Cs2TlCrBr6 in Fm-3m by r²SCAN+U+rVV10 → highest-frequency Cr NQR line 0.033 MHz, V_zz at the Br nucleus 27.4 ×10²¹ V/m², EFG asymmetry parameter η at the Br site 0.00, absolute value of eQV_zz/h at the bromine nucleus 205 MHz, highest-frequency Br NQR line 102 MHz
Y2Ir6B in Fm-3m by r²SCAN → real part of the dielectric constant at a wavelength of 633 nm 2.9, Im(ε) at 633 nm 16
Mn2CoGa in F-43m, +2.4% biaxial strain in the (001) plane by HSE06 → lowest ω_opt(Γ) (< 0 if imaginary) 145.4 cm-1
film of P6_3/mmc Ru (0001) on Fddd TiSi2 (111) by r²SCAN+rVV10 → work of separation W_sep 4.23 J m-2, smallest cross-interface atomic separation 2.24 angstrom, work function difference (film minus the substrate) 0.532 eV
V2O5 in Pbam, with the lattice vectors of Ta2O5 by r²SCAN → average electron effective mass 0.84 mₑ
Ba2CuOsO6 in I4/mmm by r²SCAN+U → real part of the dielectric constant at a wavelength of 633 nm 7.2, Im(ε) at 633 nm 1.1
Sc4SnO in C2/c by r²SCAN → computed bandgap energy 0.0 eV
Sn2S3Te in P1, neutral S vacancy (site 2 of 6), 24-atom cell by r²SCAN+rVV10 → DOS within ~0.4 eV of E_F 0.148 states/eV per atom
Pd5Cu3 in P6_3/mcm by HSE06 → computed bandgap energy 0.0 eV
P63/mmc Sr(0001) on Fm-3m LiF(100) by r²SCAN+rVV10 with HSE06 band edges (remark: this method failed a lab check: a barrier's change between two metals on one substrate) → electron barrier height 4.30 eV, hole barrier height 7.55 eV
CuGaSiSe4 in I-4 by r²SCAN → orientationally averaged static dielectric constant ε(0) 9.7, average polar optical phonon energy ħω_po 32 meV, average phonon energy 22 meV
Mo(110) on LaScO3(001) (orthorhombic perovskite structure) by r²SCAN+rVV10 with HSE06 band edges → electron barrier height 1.83 eV